First-principles data

According to WC, TaAs (P63/mmc, hexagonal) has a unit-cell volume (4 atoms) of 68.72 Å³ and a volume per atom of 17.18 Å³. According to r2SCAN, YRuIrGa2 (I-4m2, tetragonal) has a unit-cell volume (10 atoms) of 178.3 Å³. At the MACE-MPA-0 (machine-learned potential) level, Mg3HgZn2O6 (Cm, monoclinic) shows a unit-cell volume of 314.9 Å³ and a number of formula units Z of 2. At the PET-OMat-S (machine-learned potential) level, TiSn (P-3m1, trigonal) shows a unit-cell volume of 97.98 Å³ and a number of atoms in the cell of 4. At the r2SCAN level, ZrMo2C (I4/mmm, tetragonal) shows a unit-cell volume (8 atoms) of 118.3 Å³. According to PBEsol, InBN2 (P3m1, trigonal) has a unit-cell volume (4 atoms) of 41.32 Å³. According to PBEsol, ScZrNi2 (Fm-3m) has a unit-cell volume of 249.1 Å³ and a number of atoms in the cell of 16. According to PET-MAD-S 1.6 (machine-learned potential), InGa2AlSb4 (P3m1, trigonal) has a unit-cell volume (8 atoms) of 244.4 Å³. At the HSE06 level, LaCuNiP2 (I-4m2, tetragonal) (remark: doubtful: it relaxed to a cell whose proportions differ from the given one's by over 8%) shows a unit-cell volume of 157.0 Å³, a number of formula units Z of 2 and a volume per atom of 15.70 Å³. According to r2SCAN, LiGaSnO4 (Imma, orthorhombic) has a unit-cell volume of 313.0 Å³ and a number of atoms in the cell of 28. According to r²SCAN+rVV10, BaBe2(BO3)F3 (P63, hexagonal) has a unit-cell volume (Z = 6) of 690.6 Å³. At the r2SCAN level, Na2PtH5 (P4/mmm, tetragonal) shows a unit-cell volume of 93.84 Å³, a number of formula units Z of 1 and a volume per atom of 11.73 Å³. At the PBEsol level, Zr2Ni (I4/mcm) shows a unit-cell volume (Z = 4) of 212.2 Å³. At the PET-MAD-S 1.6+D3(BJ) (machine-learned potential) level, Bi2Sb4S4Te5 (Cm, monoclinic) shows a unit-cell volume (30 atoms) of 898.3 Å³. According to r2SCAN, NbRuIrMo (Pmmm, orthorhombic) has a unit-cell volume (4 atoms) of 60.99 Å³. At the PBEsol level, ScSn2BiO6 (P4/mmm) shows a unit-cell volume (10 atoms) of 139.9 Å³.